DFT results

crystal & space group & case & theory & remark & result \\
\hline
La2MgNiO6 & R-3 & Ni on Mg's site, in the growth that favours it most & r2SCAN with HSE06 band edges & - & formation energy for EF in the middle of the band gap 0.09 eV \\
VMoCo6 & P-6m2 & - & r2SCAN + SOC & - & μ_orb of V (spins ∥ c) -0.014 μB; V orbital magnetic moment (spin quantization axis along a) -0.012 μB \\
O4 Rb2 U1 & I4/mmm & (001)-oriented surface, on: cation & r2SCAN+U & - & CO adsorption energy at a metal or metalloid cation site -0.04 eV; H2O adsorption energy at a metal or metalloid cation site -0.63 eV; adsorption energy difference (CO minus H2O) at a metal or metalloid cation site 0.59 eV \\
Ni2 O5 Rh2 & P-3 & - & r2SCAN+U & - & magnetic moment per atom 0.0 μB per atom \\
Rh2O3(II)-type Ga2O3 & - & Mg substituting for Ga (MgGa), at the allowed chemical potentials that minimize its formation energy & r2SCAN with HSE06 band edges & further charges may be stable & formation energy for EF in the middle of the band gap 1.44 eV \\
β-PtO2 & Pnnm & at 300 K & r²SCAN & - & median phonon MFP for thermal transport 150 nm; median vg (heat carriers) 3.4 km/s; κ-weighted median phonon relaxation time 47 ps \\
Ir(111) on MgAl2O4(001) (spinel structure) & - & - & r2SCAN+rVV10 & this method failed a lab check: a work of adhesion's change between two substrates & work of separation 0.80 J/m^2; work of adhesion Wad (at most 2γ_metal) 0.80 J/m^2; angle of contact 136 degrees \\
Ge1 Rh2 V1 & I4/mmm & - & r²SCAN & - & volume 14 Å^3/atom \\
CaTi2Sb2O & P4/mmm & - & r²SCAN & - & dNN(Ti–O) 2.03 angstrom; dNN(Ti–Sb) 2.88 angstrom; dNN(Ca–Sb) 3.40 angstrom \\
O3 Sn1 Sr1 & Imma & applied [001]–[100] shear of +4.5% & PBEsol & - & lowest optical phonon frequency at Γ (imaginary shown as negative) 69.03 cm^-1; average ε∞ 4.482; directionally averaged long-wavelength refractive index 2.117 \\
ordered Mg0.5Cd0.5Te & Pmc21 & Mg vacancy (VMg) & r2SCAN+rVV10 with HSE06 band edges & further charges may be stable & ε(2+/0) − Ev 0.36 eV; Ec − ε(2+/0) 2.06 eV; ε(-/2-) − Ev 1.14 eV; Ec − ε(-/2-) 1.28 eV \\
Co1 Nb2 Os1 Sn2 & I-42d & (114)-oriented surface, ISPIN = 1 & PBEsol & - & specific surface energy 2.1 J/m^2 \\
Cd3 F12 K1 Rb4 & Im-3m & - & r²SCAN & - & EFG asymmetry parameter η at the Cd site 0.00 \\
Co2 Ni3 Pd2 & Cm & - & PBEsol+DMFT & - & largest lasting magnetic moment of any d shell in the paramagnetic regime 1.666 μB; largest unscreened (instantaneous) d-shell local moment 1.898 μB \\
LaMgFeSnO6 & Pc & - & HSE06 & - & calculated bandgap 3.8 eV \\
CuGe12Si16P3 & P1 & - & r²SCAN & - & density ρ 3.71 g/cm^3; ΔE vs. competing phases 70 meV per atom; cohesive energy 4.21 eV atom⁻¹ \\
Cl6 Ga1 Ti1 Tl2 & P-1 & - & r2SCAN+U+rVV10 & - & Ti-site Vzz 8.41 ×10²¹ V/m²; EFG asymmetry parameter η at the Ti site 0.26; magnitude of the Ti quadrupole coupling constant 50.2 MHz; highest ν_NQR(Ti) 10.7 MHz \\
Pd1 Te6 V2 & C2/m & - & r2SCAN+rVV10 & - & electron occupation of the 4d subshell per palladium atom 9.2; occupied Pd 4d band centre relative to EF -3.16 eV; electron occupation of the 3d subshell per vanadium atom 4.0; occupied V 3d band centre relative to EF -1.76 eV; electron occupation of the 5s subshell per tellurium atom 1.9; occupied Te 5s band centre relative to EF -11.46 eV \\
half-Heusler ZrNiGe & F-43m & - & HSE06 & - & calculated min. direct gap 1.43 eV; calculated band gap in the presence of spin-orbit coupling 0.81 eV \\
C1 S3 Sc4 & Cmmm & - & BLYP & - & density of states N(E) averaged over approximately EF ± 0.4 eV 0.375 states/eV per atom \\
Co2 Ni2 Sn1 Y1 & Cmmm & - & PBEsol & - & bulk modulus B 147 GPa \\
Mg3 O6 W1 & R-3 & F substituting for O (FO), 18f site at (0.02, 0.2, 0.4), most favorable growth conditions for the defect & r2SCAN with HSE06 band edges & further charges may be stable & formation energy for EF in the middle of the band gap -0.75 eV \\
Bi1 Ru2 Sc6 & Immm & - & r²SCAN & - & Re(ε) at 633 nm 2.5; ε2 at 633 nm 19 \\
Ca7 Cr2 Mn6 O23 Sr1 & P1 & - & r2SCAN+U & - & dNN(Cr–O) 1.70 angstrom; dNN(Mn–O) 1.87 angstrom; dNN(Ca–O) 2.28 angstrom; dNN(Sr–O) 2.42 angstrom \\
Cu1 O11 V4 & Cm & - & r²SCAN & - & hydrostatic pressure coefficient of the energy gap -9.7 meV/GPa; calculated derivative of the band gap with respect to ln V 0.57 eV; calculated volume deformation potential of the minimum direct band gap 0.36 eV; volume scaling exponent of the magnetic moment 0.12; bulk modulus −V(∂P/∂V) 58.4 GPa \\
Pd5 Zn1 & P4/mmm & - & BEEF-vdW & - & density of states N(E) averaged over approximately EF ± 0.4 eV 1.207 states/eV per atom \\
Sr2B2S5 & P1 & - & HSE06 & - & electronic contribution to the dielectric constant 3.83; index of refraction 1.96; linear birefringence 0.304; optical reflectivity at photon energies below Eg 0.105; electronic contribution to the polarizability 25.8 Å³ per formula unit \\
P1 Rb1 S1 Se2 & Immm & - & r2SCAN+rVV10 & - & energy above the convex hull 13 meV per atom; cohesive energy 3.26 eV atom⁻¹; density ρ 3.50 g/cm^3 \\
B2 Ba3 O6 & R-3c & hole transport & HSE06 + SOC & The holes are so heavy that they may hop rather than move in bands, which the calculation assumes & Seebeck coefficient α for a doping density of 1e+18/cm³ at 600 K 915 μV K⁻¹; Seebeck coefficient α for a doping density of 1e+19/cm³ at 600 K 717 μV K⁻¹; Seebeck coefficient α for a doping density of 1e+20/cm³ at 600 K 518 μV K⁻¹; Seebeck coefficient α for a doping density of 1e+21/cm³ at 600 K 319 μV K⁻¹ \\
Mn1 Na1 O6 W1 Y1 & P21 & - & HSE06 & - & calculated min. direct gap 3.45 eV; calculated band gap in the presence of spin-orbit coupling 3.33 eV \\
Sn2Te3 & R-3m & - & vdW-DF & - & density of states N(E) averaged over approximately EF ± 0.2 eV 0.397 states/eV per atom \\
Mg2 N8 Si5 & Cc & - & an optimally tuned hybrid & - & calculated bandgap 5.6 eV \\